Simulation summary

compound & symmetry & method & refractive index & birefringence & experiment \\
\hline
HfLi$_2$O$_3$ & C2/c & r²SCAN, of the electrons alone & 1.928 & 0.127 & - \\
ZrO$_5$S & I-4m2 & r²SCAN, of the electrons alone, at long wavelengths & 1.870 & 0.266 & - \\
Na$_3$AsS$_4$ & P-42$_1$c & r²SCAN, of the electrons alone, at long wavelengths & 2.038 & 0.013 & - \\
LiKSiF$_6$ & P312 & r²SCAN, of the electrons alone, at long wavelengths & 1.336 & 0.005 & - \\
W$_3$Nb$_5$Li$_5$O$_{24}$ & R3 & r²SCAN, of the electrons alone, at long wavelengths & 2.256 & 0.059 & - \\
Li$_3$H$_2$F & P-3m1 & r²SCAN, of the electrons alone, at long wavelengths & 1.722 & 0.080 & - \\
Ga$_2$Ca$_3$N$_4$ & C2/c & r²SCAN, of the electrons alone, at long wavelengths & 2.385 & 0.093 & - \\
AlAsO$_4$ & I-4 & r²SCAN, of the electrons alone, at long wavelengths & 1.514 & 0.008 & AlAsO4 (trigonal, P3121): refractive index = 1.596 (at 589.6 nm) \\
Ga$_3$Ba$_3$Si$_2$AsO$_{14}$ & P321 & r²SCAN, of the electrons alone, at long wavelengths & 1.802 & 0.014 & - \\
V$_2$ZrO$_6$F$_2$ & P-3m1 & r²SCAN, of the electrons alone & 1.858 & 0.299 & - \\
monoclinic LiVO3 & C2/c & r²SCAN, of the electrons alone, at long wavelengths & 1.912 & 0.192 & - \\
Nb$_2$O$_5$ & C2 & r²SCAN, of the electrons alone, at long wavelengths & 2.198 & 0.171 & Nb2O5 (B, C2/c): refractive index = 2.64 (at 632.8 nm) \\
WOCl$_3$ & Immm & r²SCAN, of the electrons alone, at long wavelengths & 2.188 & 0.620 & - \\
Li2CdTiO4 & I-42m & r²SCAN, of the electrons alone, at long wavelengths & 1.904 & 0.121 & - \\
Nb$_2$Mg$_4$O$_9$ & P-3c1 & HSE06, of the electrons alone, at long wavelengths & 1.906 & 0.020 & - \\
Ga2O3 & Cc & r²SCAN, of the electrons alone, at long wavelengths & 1.968 & 0.031 & Ga2O3 (C2/m): refractive index = 1.93 \\
Cd$_2$Mg$_2$KAs$_3$ & P-4m2 & r²SCAN, of the electrons alone & 2.908 & 0.348 & - \\
α-CaSiO$_3$ & C2/c & r²SCAN, of the electrons alone, at long wavelengths & 1.648 & 0.039 & CaSiO3 (wollastonite, P-1): refractive index = 1.632 (at 589 nm, single listed value); CaSiO3 (wollastonite, triclinic, P-1): size of the birefringence = 0.014 (at 589 nm, natural mineral) \\
MgCN$_2$ & R3m & r²SCAN, of the electrons alone, at long wavelengths & 1.665 & 0.376 & - \\
Pb$_2$NaRbTe$_3$ & R3m & r²SCAN, of the electrons alone & 3.053 & 0.801 & - \\
InAlN2 & Pmc21 & r²SCAN, of the electrons alone, at long wavelengths & 2.346 & 0.056 & - \\
PdGeS & Pca21 & r²SCAN, of the electrons alone, at long wavelengths & 4.690 & 0.310 & - \\
AlNaSiO$_4$ & I-4 & r²SCAN, of the electrons alone, at long wavelengths & 1.523 & 0.012 & AlNaSiO4 (nepheline, P63): refractive index = 1.542 (at 589 nm), size of the birefringence = 0.004 \\
GaNaS$_2$ & I4/mcm & r²SCAN, of the electrons alone, at long wavelengths & 2.200 & 0.282 & - \\
TiOF$_2$ & P3$_1$21 & r²SCAN, of the electrons alone, at long wavelengths & 1.849 & 0.176 & - \\
TiZnHo$_2$O$_6$ & P2$_1$/c & r²SCAN, of the electrons alone, at long wavelengths & 2.201 & 0.062 & - \\
LiBF$_4$ & P2$_1$ & r²SCAN, of the electrons alone, at long wavelengths & 1.344 & 0.000 & - \\
Cs3PO4 & Imm2 & r²SCAN, of the electrons alone, at long wavelengths & 1.646 & 0.016 & - \\
HfCaSr$_3$O$_6$ & R-3c & r²SCAN, of the electrons alone, at long wavelengths & 1.914 & 0.053 & - \\
ordered Na$_{0.5}$Li$_{0.5}$Br & Pmn2$_1$ & r²SCAN, of the electrons alone, at long wavelengths & 1.588 & 0.038 & - \\
TlBiSe2 & R-3m & r²SCAN, of the electrons alone & 3.963 & 0.143 & - \\
BiLi$_3$Br$_3$Cl$_3$ & P31m & r²SCAN, of the electrons alone & 1.798 & 0.026 & - \\